DFT results

Calculations on Ge5P6 (space group #12) (temperature: 300) with hybrid DFT (HSE06) yield a lattice thermal conductivity along the c axis at 300 K (BTE, HSE06) of 10.00 W m⁻¹ K⁻¹.
With hybrid DFT (HSE06), we obtain for C3CaK3N6Na (space group #166) (temperature: 300) a lattice thermal conductivity along the c axis at 300 K (BTE, HSE06) of 1.28 W m⁻¹ K⁻¹.